Computed values

crystal, space group, method, conventional cell volume (Z = 1) [Å³], volume per atom [Å³]
Ba6In4NOClF24, "Pm, monoclinic", r2SCAN, 556.9, 15.05